Ir5ZnGa4 (P4/mmm) | r²SCAN | ⟨ε_2^inter⟩ (800–2500 nm) 21
ScBiO4 (P2/c), (001) surface, 10.6 Å film | PBEsol | surface ionization energy 6.96 eV
RbErZnTe3 (Cmcm) | r2SCAN+rVV10 | valence-band separation E_v1 − E_v2 0.11 eV
Rb3MgNp3S8 (C2/m) | r2SCAN+rVV10 | E_form -1.79 eV/atom
Rb2PbP2O7 (C2/c) | r²SCAN | energy above the ground-state hull 8 meV per atom | cohesive energy (E_coh) 4.89 eV/atom | crystal density 4.65 g/cm³ | E_form (SOC) -2.281 eV/atom
Rb3Mn2Br7 (I4/mmm), (100) surface, 7.9 Å film | PBEsol (remark: not the ground state) | conduction band minimum below the vacuum level 3.50 eV
Ti2S3 (P-31c) | r²SCAN | Ti 3d partial density of states at the Fermi level per eV per Ti atom 1.29 | S 3p partial density of states at the Fermi level per eV per S atom 0.092
NiAs2O4 (P42/mbc) | r2SCAN+U+rVV10 | compression modulus 77 GPa